DFT results

r2SCAN meta-GGA predicts that Li3SmTl4 (Cmcm) (remark: 4f moments left out) has a total magnetic moment of 0.00 μB/formula unit.
r2SCAN meta-GGA predicts that CsNa<sub>2</sub>Ni<sub>2</sub>F<sub>7</sub> (I4/mmm) has a net magnetic moment of 0.00 μB/formula unit.
r2SCAN meta-GGA predicts that Hf<sub>2</sub>V<sub>2</sub>Si<sub>3</sub> (P2<sub>1</sub>/c) has a net magnetic moment of 0.00 μB/formula unit.
r2SCAN+U+rVV10 predicts that RbCuAuBr<sub>6</sub> (P1) has a magnetic moment of 1.00 μB per formula unit.
r2SCAN meta-GGA predicts that Hf2GeSb3 (P-4m2) has a total magnetic moment of 0.00 μB/formula unit.
r2SCAN meta-GGA predicts that Ca<sub>2</sub>ScO<sub>3</sub> (Immm) has a magnetic moment per formula unit of 0.00 μB.
r2SCAN meta-GGA predicts that Ti<sub>3</sub>InH (Pm-3m) has a total magnetic moment of 0.00 μB per formula unit.
r2SCAN meta-GGA gives GeIBr (Pnma) a total spin moment per formula unit of 0.00 μB.